r²SCAN + spin-orbit coupling run on IrSSn [P2₁/c] (remark: The undoped crystal's own electrons and holes change the coefficient by 10 μV/K or more up to 10¹⁹ per cm³ at 600 K and up to 10¹⁹ at 900 K, and the second set's often at heavier doping and lower temperature too. Those values hang on the gap, and on giving electrons and holes the same relaxation time. r2SCAN usually makes a gap too narrow. HSE06 gives these bands a gap of 0.70 eV) finished: undoped Seebeck coefficient (300 K) = 123 μV/K, undoped Seebeck coefficient (600 K) = 78 μV/K, undoped Seebeck coefficient (900 K) = 58 μV/K
HSE06 + spin-orbit coupling run on AuClTe₂ [Cmcm] finished: undoped Seebeck coefficient (c, 300 K) = -50 μV/K, undoped Seebeck coefficient (c, 600 K) = -61 μV/K, undoped Seebeck coefficient (c, 900 K) = -67 μV/K
HSE06 + spin-orbit coupling run on AgAs₃Sn₂ [Cc] finished: undoped Seebeck coefficient (third, 300 K) = -67 μV/K, undoped Seebeck coefficient (third, 600 K) = -122 μV/K, undoped Seebeck coefficient (third, 900 K) = -82 μV/K
r²SCAN + spin-orbit coupling run on AgH₄MoNS₄ [I4̄] (remark: The undoped crystal's own electrons and holes change the coefficient by 10 μV/K or more up to 10¹⁸ per cm³ at 900 K, and the second set's often at heavier doping and lower temperature too. Those values hang on the gap, and on giving electrons and holes the same relaxation time. r2SCAN usually makes a gap too narrow. HSE06 gives these bands a gap of 2.02 eV) finished: undoped Seebeck coefficient (a, 900 K) = -480 μV/K, undoped Seebeck coefficient (c, 900 K) = 610 μV/K
HSE06 + spin-orbit coupling run on stannite Cu₂SiTe₄Zn [I4̄2m] finished: undoped Seebeck coefficient (a, 600 K) = -246 μV/K, undoped Seebeck coefficient (a, 900 K) = -175 μV/K, undoped Seebeck coefficient (c, 600 K) = -99 μV/K, undoped Seebeck coefficient (c, 900 K) = -43 μV/K
hybrid DFT (HSE06) run on Cu₄InTb [F4̄3m] finished: undoped Seebeck coefficient (300 K) = 10 μV/K, undoped Seebeck coefficient (600 K) = 19 μV/K, undoped Seebeck coefficient (900 K) = 24 μV/K
r²SCAN + spin-orbit coupling run on ordered Mg₀.₂₅Cd₀.₇₅Te [I4̄2m] finished: undoped Seebeck coefficient (a, 900 K) = -518 μV/K, undoped Seebeck coefficient (c, 900 K) = -508 μV/K
r²SCAN + spin-orbit coupling run on 3R-tungsten diselenide (remark: The undoped crystal's own electrons and holes change the coefficient by 10 μV/K or more up to 10¹⁸ per cm³ at 900 K, and the second set's often at heavier doping and lower temperature too. Those values hang on the gap, and on giving electrons and holes the same relaxation time. r2SCAN usually makes a gap too narrow. HSE06 gives these bands a gap of 1.36 eV) finished: undoped Seebeck coefficient (600 K) = -188 μV/K, undoped Seebeck coefficient (900 K) = -117 μV/K
r²SCAN + spin-orbit coupling run on BiO₄Zr [P1̄] (remark: The undoped crystal's own electrons and holes change the coefficient by 10 μV/K or more up to 10¹⁸ per cm³ at 900 K, and the second set's often at heavier doping and lower temperature too. Those values hang on the gap, and on giving electrons and holes the same relaxation time. r2SCAN usually makes a gap too narrow. HSE06 gives these bands a gap of 2.26 eV) finished: undoped Seebeck coefficient (best conducting, 900 K) = -721 μV/K, undoped Seebeck coefficient (second, 900 K) = -689 μV/K, undoped Seebeck coefficient (third, 900 K) = -632 μV/K
r²SCAN + spin-orbit coupling run on BaAgP [P63/mmc] (remark: The undoped crystal's own electrons and holes change the coefficient by 10 μV/K or more up to 10¹⁸ per cm³ at 600 K and up to 10¹⁹ at 900 K, and the second set's often at heavier doping and lower temperature too. Those values hang on the gap, and on giving electrons and holes the same relaxation time. r2SCAN usually makes a gap too narrow. HSE06 gives these bands a gap of 0.74 eV) finished: undoped Seebeck coefficient (a, 300 K) = 304 μV/K, undoped Seebeck coefficient (a, 600 K) = 178 μV/K, undoped Seebeck coefficient (a, 900 K) = 123 μV/K, undoped Seebeck coefficient (c, 600 K) = -48 μV/K
HSE06 + spin-orbit coupling run on BiLa₂O₅ [P2₁/c] finished: undoped Seebeck coefficient (best conducting, 300 K) = -24 μV/K, undoped Seebeck coefficient (best conducting, 600 K) = -19 μV/K, undoped Seebeck coefficient (best conducting, 900 K) = -21 μV/K, undoped Seebeck coefficient (second, 300 K) = 77 μV/K, undoped Seebeck coefficient (second, 600 K) = 68 μV/K, undoped Seebeck coefficient (second, 900 K) = 68 μV/K
r²SCAN + spin-orbit coupling run on As₆BaPt₄ [C2/c] (remark: The undoped crystal's own electrons and holes change the coefficient by 10 μV/K or more up to 10¹⁸ per cm³ at 600 K and up to 10¹⁹ at 900 K, and the second set's often at heavier doping and lower temperature too. Those values, of which some even have their sign reversed, hang on the gap, and on giving electrons and holes the same relaxation time. r2SCAN usually makes a gap too narrow. HSE06 gives these bands a gap of 0.64 eV) finished: undoped Seebeck coefficient (300 K) = -132 μV/K, undoped Seebeck coefficient (600 K) = -76 μV/K, undoped Seebeck coefficient (900 K) = -75 μV/K
r²SCAN + spin-orbit coupling run on K2Sn2S5 [C2/c] finished: undoped Seebeck coefficient (best conducting, 900 K) = -667 μV/K, undoped Seebeck coefficient (second, 900 K) = -686 μV/K, undoped Seebeck coefficient (third, 900 K) = -678 μV/K
r²SCAN + spin-orbit coupling run on Ge₂Sb₂Se₅ [P3̄m1] (remark: The undoped crystal's own electrons and holes change the coefficient by 10 μV/K or more up to 10¹⁸ per cm³ at 600 K and up to 10¹⁹ at 900 K, and the second set's often at heavier doping and lower temperature too. Those values hang on the gap, and on giving electrons and holes the same relaxation time. r2SCAN usually makes a gap too narrow. HSE06 gives these bands a gap of 0.38 eV) finished: undoped Seebeck coefficient (a, 600 K) = 25 μV/K, undoped Seebeck coefficient (a, 900 K) = 15 μV/K, undoped Seebeck coefficient (c, 300 K) = 229 μV/K, undoped Seebeck coefficient (c, 600 K) = 316 μV/K, undoped Seebeck coefficient (c, 900 K) = 227 μV/K
r²SCAN + spin-orbit coupling run on Bi₂MgTe₄ [R3̄m] (remark: The undoped crystal's own electrons and holes change the coefficient by 10 μV/K or more up to 10¹⁸ per cm³ at 300 K, up to 10¹⁹ at 600 K and up to 10²⁰ at 900 K, and the second set's often at heavier doping and lower temperature too. Those values, of which some even have their sign reversed, hang on the gap, and on giving electrons and holes the same relaxation time. r2SCAN usually makes a gap too narrow. HSE06 gives these bands a gap of 0.16 eV) finished: undoped Seebeck coefficient (a, 300 K) = -107 μV/K, undoped Seebeck coefficient (a, 600 K) = -88 μV/K, undoped Seebeck coefficient (a, 900 K) = -76 μV/K, undoped Seebeck coefficient (c, 300 K) = -10 μV/K, undoped Seebeck coefficient (c, 600 K) = 4 μV/K
r²SCAN + spin-orbit coupling run on perovskite strontium hafnium sulfide [Pnma] finished: undoped Seebeck coefficient (900 K) = -586 μV/K
HSE06 + spin-orbit coupling run on beta-potassium bismuth sulfide finished: undoped Seebeck coefficient (900 K) = -519 μV/K
HSE06 + spin-orbit coupling run on AsInTeZn [R3m] finished: undoped Seebeck coefficient (600 K) = -491 μV/K, undoped Seebeck coefficient (900 K) = -319 μV/K
HSE06 + spin-orbit coupling run on CdCu₂S₃SeSn [Cm] finished: undoped Seebeck coefficient (600 K) = -529 μV/K, undoped Seebeck coefficient (900 K) = -333 μV/K
r²SCAN + spin-orbit coupling run on P₃SiSn [Pnma] (remark: The undoped crystal's own electrons and holes change the coefficient by 10 μV/K or more up to 10²¹ per cm³ at 300 K, up to 10²¹ at 600 K and up to 10²¹ at 900 K, and the second set's often at heavier doping and lower temperature too. Those values, of which some even have their sign reversed, hang on the overlap, and on giving electrons and holes the same relaxation time. r2SCAN can close a real gap. HSE06 gives these bands no gap) finished: undoped Seebeck coefficient (c, 300 K) = -6 μV/K, undoped Seebeck coefficient (c, 600 K) = -13 μV/K, undoped Seebeck coefficient (c, 900 K) = -17 μV/K
HSE06 + spin-orbit coupling run on AsSeTe [C2/m] finished: undoped Seebeck coefficient (best conducting, 300 K) = 291 μV/K, undoped Seebeck coefficient (best conducting, 600 K) = 236 μV/K, undoped Seebeck coefficient (best conducting, 900 K) = 196 μV/K, undoped Seebeck coefficient (second, 600 K) = 59 μV/K, undoped Seebeck coefficient (second, 900 K) = 113 μV/K
HSE06 + spin-orbit coupling run on CaGaGeNSr [P2₁/m] finished: undoped Seebeck coefficient (third, 300 K) = 105 μV/K, undoped Seebeck coefficient (third, 600 K) = -31 μV/K, undoped Seebeck coefficient (third, 900 K) = -76 μV/K
r²SCAN + spin-orbit coupling run on Cu₄Se₄Ti [I4̄2m] (remark: The undoped crystal's own electrons and holes change the coefficient by 10 μV/K or more up to 10¹⁸ per cm³ at 900 K, and the second set's often at heavier doping and lower temperature too. Those values hang on the gap, and on giving electrons and holes the same relaxation time. r2SCAN usually makes a gap too narrow. HSE06 gives these bands a gap of 2.05 eV) finished: undoped Seebeck coefficient (900 K) = 26 μV/K
r²SCAN + spin-orbit coupling run on RhF3 [R-3c] (remark: The undoped crystal's own electrons and holes change the coefficient by 10 μV/K or more up to 10¹⁸ per cm³ at 900 K, and the second set's often at heavier doping and lower temperature too. Those values hang on the gap, and on giving electrons and holes the same relaxation time. r2SCAN usually makes a gap too narrow. HSE06 gives these bands a gap of 3.12 eV) finished: undoped Seebeck coefficient (a, 900 K) = -456 μV/K, undoped Seebeck coefficient (c, 900 K) = -399 μV/K
HSE06 + spin-orbit coupling run on ThSiSe [I4/mmm] finished: undoped Seebeck coefficient (a, 300 K) = 23 μV/K, undoped Seebeck coefficient (a, 600 K) = 33 μV/K
HSE06 + spin-orbit coupling run on Ba₂O₂SeTeZn₂ [P3m1] finished: undoped Seebeck coefficient (900 K) = -268 μV/K
r²SCAN + spin-orbit coupling run on α-gold monoselenide [C2/m] (remark: The undoped crystal's own electrons and holes change the coefficient by 10 μV/K or more up to 10²¹ per cm³ at 300 K, up to 10²¹ at 600 K and up to 10²¹ at 900 K, and the second set's often at heavier doping and lower temperature too. Those values, of which some even have their sign reversed, hang on the overlap, and on giving electrons and holes the same relaxation time. r2SCAN can close a real gap. HSE06 gives these bands no gap) finished: undoped Seebeck coefficient (best conducting, 600 K) = -11 μV/K, undoped Seebeck coefficient (best conducting, 900 K) = -20 μV/K, undoped Seebeck coefficient (second, 300 K) = -6 μV/K, undoped Seebeck coefficient (second, 600 K) = -14 μV/K, undoped Seebeck coefficient (second, 900 K) = -22 μV/K
r²SCAN + spin-orbit coupling run on As₅La₃Ti [P6₃/mcm] (remark: The undoped crystal's own electrons and holes change the coefficient by 10 μV/K or more up to 10²¹ per cm³ at 300 K, up to 10²¹ at 600 K and up to 10²¹ at 900 K, and the second set's often at heavier doping and lower temperature too. Those values hang on the overlap, and on giving electrons and holes the same relaxation time. r2SCAN can close a real gap. HSE06 gives these bands no gap) finished: undoped Seebeck coefficient (a, 300 K) = 29 μV/K, undoped Seebeck coefficient (a, 600 K) = 49 μV/K, undoped Seebeck coefficient (a, 900 K) = 56 μV/K, undoped Seebeck coefficient (c, 300 K) = 11 μV/K, undoped Seebeck coefficient (c, 600 K) = 16 μV/K, undoped Seebeck coefficient (c, 900 K) = 20 μV/K
HSE06 + spin-orbit coupling run on AlAuTe [C2/m] finished: undoped Seebeck coefficient (third, 300 K) = -44 μV/K, undoped Seebeck coefficient (third, 600 K) = -83 μV/K, undoped Seebeck coefficient (third, 900 K) = -117 μV/K
r²SCAN + spin-orbit coupling run on CsMo₃S₃ [P6₃/m] (remark: The undoped crystal's own electrons and holes change the coefficient by 10 μV/K or more up to 10²⁰ per cm³ at 300 K, up to 10²⁰ at 600 K and up to 10²⁰ at 900 K, and the second set's often at heavier doping and lower temperature too. Those values, of which some even have their sign reversed, hang on the gap, and on giving electrons and holes the same relaxation time. r2SCAN usually makes a gap too narrow. HSE06 gives these bands a gap of 0.02 eV) finished: undoped Seebeck coefficient (300 K) = -1 μV/K, undoped Seebeck coefficient (600 K) = -2 μV/K, undoped Seebeck coefficient (900 K) = -3 μV/K
HSE06 + spin-orbit coupling run on orthorhombic antiperovskite Ca₃OSi [Pnma] finished: undoped Seebeck coefficient (a, 600 K) = 30 μV/K, undoped Seebeck coefficient (a, 900 K) = 49 μV/K
r²SCAN + spin-orbit coupling run on In2AlN3 [Cmc21] finished: undoped Seebeck coefficient (a, 900 K) = -616 μV/K, undoped Seebeck coefficient (b, 900 K) = -604 μV/K, undoped Seebeck coefficient (c, 900 K) = -628 μV/K